Computed values

Tl3Sc3US8 (R-3m) / r²SCAN+rVV10 / total magnetic moment 0.00 μB/formula unit
Sc2Te2Se (Pbcn) / r²SCAN+rVV10 / total magnetic moment 0.00 μB/formula unit
MoFe2Al (Fm-3m) / AM05 (remark: not the ground state) / total magnetic moment 0.78 μB/formula unit
BaEu2ZnO5 (Pnma) / r²SCAN0 (remark: in its own antiferromagnetic order) / total magnetic moment 0.00 μB/formula unit